DFT results

1. Ba2Sn8Sb (P-1): r2SCAN volume 31.0 Å³ per atom
2. AgHf₂O₈Te (Cmmm): r2SCAN volume 12.3 Å³ per atom
3. Ba2YCu2InO7 (P4/mmm): r2SCAN volume 14.2 Å³ per atom
4. MoO₄Sn (P2₁3): PET-OMAD-S (machine-learned potential) volume 16.3 Å³ per atom